Calculated properties

Task: estimate the r2SCAN meta-GGA result for Ba2 N3 V1 in Cmce, No. 64.
Answer: volume 18 Å³/atom

Q: What does r2SCAN meta-GGA give for Ba1 Pd1 in P6_3/mmc, No. 194?
A: The permittivity at 633 nm (ε1) is 1.3 and the permittivity at 633 nm (ε2) is 10.

Task: estimate the r2SCAN meta-GGA result for Au1 La1 Si3 Sr1 in Fmmm, No. 69.
Answer: interband ε2 (0.5 eV) 27, interband ε2 (0.75 eV) 17, interband ε2 (1 eV) 14, interband ε2 (1.25 eV) 12, interband ε2 (1.5 eV) 16 and interband ε2 (2 eV) 16

Task: estimate the r2SCAN+rVV10 with HSE06 band edges result for P-3m1 MgBe2N2(0001) on Cmcm Ta3N5(001).
Answer: valence offset (film less substrate) -0.235 eV and conduction offset (film less substrate) 2.96 eV

Task: estimate the DFT-LDA result for BaRuFeS6 in P-6m2.
Answer: computed band gap 0.0 eV

Task: estimate the r2SCAN meta-GGA result for WAl5 in P6322.
Answer: bulk modulus 140 GPa

Q: What does r2SCAN+rVV10 shifted to the HSE06 gap give for H1 Li1 O3 P1 Tl1 in C2, No. 5?
A: The refractive index at long wavelengths is 1.85, the electronic permittivity is 3.44, the refractive index at 589 nm is 1.90, the birefringence at long wavelengths is 0.034, the birefringence at 589 nm is 0.042 and the Abbe number is 28.

Task: estimate the r2SCAN meta-GGA result for Bi1 Ca2 O6 Zr1 in R3, No. 146.
Answer: elastic constant (C15) 3.8 GPa